MACE-MPA-0 (machine-learned potential) run on LaFeAl₂O₆ [P4/mmm, No. 123] finished: volume of the unit cell (Z = 1) = 105.6 Å³
rev-vdW-DF2 run on Ti₂SeTe₃ [P3m1, No. 156] finished: volume of the unit cell = 161.4 Å³, number of formula units Z = 1
LDA run on Au₃Sn [Fm-3m, No. 225] finished: volume of the unit cell = 294.2 Å³, number of atoms in the cell = 16, volume per atom = 18.39 Å³
PBEsol run on ordered TiSi₀.₅Ge₀.₅ [C2/m, No. 12] finished: volume of the unit cell = 119.2 Å³, number of atoms in the cell = 8
PBEsol run on PtNiB₂ [Pmn2₁, No. 31] finished: volume of the unit cell = 76.01 Å³, number of atoms in the cell = 8, volume per atom = 9.502 Å³
r²SCAN+rVV10 run on MgMnS₂ [Imm2, No. 44] finished: volume of the unit cell (Z = 4) = 277.1 Å³, volume per atom = 17.32 Å³
GFN1-xTB (tight binding) run on 2H-AlP finished: volume of the unit cell = 86.02 Å³, number of atoms in the cell = 4, volume per atom = 21.50 Å³
LDA run on Sc₂GeS₄ [R-3m, No. 166] finished: volume of the unit cell (hexagonal axes) = 441.9 Å³, number of atoms in the cell = 21
r²SCAN+U run on SrCaMnTiO₆ [Pma2, No. 28] finished: volume of the unit cell (20 atoms) = 223.0 Å³
PW91 run on HfSn₃S₈ [R-3m, No. 166] finished: volume of the unit cell (hexagonal axes, Z = 3) = 885.1 Å³
SevenNet-l3i5 (machine-learned potential) run on Y2Ni2Ga3 [C2/m] finished: volume of the unit cell (14 atoms) = 249.8 Å³
r²SCAN run on LuCu₄Al₈ [I4/mmm, No. 139] finished: volume of the unit cell = 383.8 Å³, number of formula units Z = 2
r²SCAN run on r-BN [R3m, No. 160] finished: volume of the unit cell (hexagonal axes) = 55.74 Å³, number of atoms in the cell = 6
vdW-DF3-opt1 run on ordered Ba₀.₅Sr₀.₂₅Ca₀.₂₅ [Cmm2, No. 35] finished: volume of the unit cell = 403.8 Å³, number of atoms in the cell = 8
r²SCAN+rVV10 run on Sr₃InAs₃ [Cmce, No. 64] finished: volume of the unit cell = 1693 Å³, number of formula units Z = 8
MACE-MPA-0 (machine-learned potential) run on GeZr₂NbO₈ [P-4m2, No. 115] finished: volume of the unit cell = 135.1 Å³, number of atoms in the cell = 12
r²SCAN+rVV10 run on Cu3Au-type Pt₃Sn finished: volume of the unit cell = 64.64 Å³, number of atoms in the cell = 4
r²SCAN run on Hf₂TaMn₃ [P6₃/mmc, No. 194] finished: volume of the unit cell (12 atoms) = 199.9 Å³, volume per atom = 16.66 Å³
HSE06 run on Zr₂RhCo [R-3m, No. 166] finished: volume of the unit cell (hexagonal axes) = 207.9 Å³, number of atoms in the cell = 12
r²SCAN run on Ga3WN5 [P21] finished: volume of the unit cell = 469.1 Å³, number of atoms in the cell = 36
r²SCAN run on CoFeTi₄S₈ [P-1, No. 2] finished: volume of the unit cell = 233.2 Å³, number of formula units Z = 1
PBE+D3(BJ) run on AlB3N3P [P3m1] finished: volume of the unit cell (8 atoms) = 87.44 Å³, volume per atom = 10.93 Å³
PBEsol run on Mg5CdTe3Se3 [Pmm2] finished: volume of the unit cell (Z = 1) = 279.9 Å³
rVV10 run on GaTe [Cm, No. 8] finished: volume of the unit cell = 252.5 Å³, number of atoms in the cell = 8
Stillinger-Weber (force field) run on ordered Hg₀.₅Zn₀.₅S [P6₃mc, No. 186] finished: volume of the unit cell = 178.5 Å³, number of atoms in the cell = 8
r²SCAN run on FeGaGe₂ [R-3m, No. 166] finished: volume of the unit cell (hexagonal axes) = 901.4 Å³, number of formula units Z = 12
PBEsol run on tetragonal Ru₂Si₃ [P-4c2, No. 116] finished: volume of the unit cell (Z = 4) = 272.0 Å³
r²SCAN+D3(BJ)-ATM run on wurtzite GaN [P6₃mc, No. 186] finished: volume of the unit cell (4 atoms) = 45.20 Å³
r²SCAN+U+rVV10 run on Rb₂NaTiCl₆ [Immm, No. 71] finished: volume of the unit cell (20 atoms) = 528.4 Å³, volume per atom = 26.42 Å³
r²SCAN+U run on BaMnO₂I [Cmcm, No. 63] finished: volume of the unit cell (Z = 4) = 485.0 Å³, volume per atom = 24.25 Å³
PBEsol run on Sr2Ag2CoO2Se2 [I4/mmm] finished: volume of the unit cell (18 atoms) = 312.7 Å³
MACE-MPA-0 (machine-learned potential) run on CdMnTe₂ [P-3m1, No. 164] (remark: not the ground state) finished: volume of the unit cell = 108.5 Å³, number of formula units Z = 1